DFT results

| Crystal | Symmetry | System | Functional | Average sphere-integrated spin moment magnitude per Cr atom [μB] | Average sphere-integrated spin moment magnitude per V atom [μB] |
|---|---|---|---|---|---|
| CaV0.5Cr1.5O4 | P21/c | random alloy | r²SCAN+U | 2.42 | 1.49 |